A two-dimensional crystal of In3Ga3S2Te4 (space group Cm, No. 8) (2-layer slab) was studied in HSE06+D3, where its E_vac − E_VBM equals 5.71 eV.